compound & symmetry & functional & result \\
\hline
D022-TiGa$_{3}$ & - & rev-vdW-DF2 & unit cell volume 124.7 Å³; number of formula units Z 2; volume per atom 15.59 Å³ \\
Ta$_{4}$VN$_{5}$ & P-6m2 & SCAN & cell volume 102.9 Å³; number of formula units Z 1 \\
TiO2-II & Pbcn & DFT-PBEsol & unit-cell volume (12 atoms) 121.8 Å³ \\
TlC2O2 & C2/m & DFT-r2SCAN & cell volume V (20 atoms) 336.4 Å³; volume per atom 16.82 Å³ \\
NiCu$_{6}$ & C2/m & MACE-MPA-0 (machine-learned potential) & conventional cell volume 165.9 Å³; number of formula units Z 2 \\
copper(I) telluride & C2/c & SevenNet-l3i5 (machine-learned potential) & unit cell volume (12 atoms) 297.3 Å³ \\
niobium monosulfide & F-43m & GFN1-xTB (tight binding) & cell volume V (Z = 4) 179.2 Å³; volume per atom 22.40 Å³ \\
Pb$_{6}$S$_{5}$Te & C2/m & MACE-MPA-0 (machine-learned potential) & unit cell volume (Z = 2) 687.4 Å³ \\
CsRbNaYCl$_{6}$ & F-43m & PET-OMAD-S (machine-learned potential) & volume of the conventional unit cell 1198 Å³; number of formula units Z 4 \\
Hf2RhGa & Pmmm & PET-OMat-S (machine-learned potential) & unit-cell volume 71.69 Å³; number of formula units Z 1 \\
Mg$_{2}$NiPdO$_{6}$ & R3 & DFT-HSE06 & volume of the conventional unit cell (hexagonal axes) 294.4 Å³; number of atoms in the cell 30; volume per atom 9.812 Å³ \\
W$_{12}$P$_{7}$ & P-6 & DFT-PBE & cell volume 277.8 Å³; number of atoms in the cell 19 \\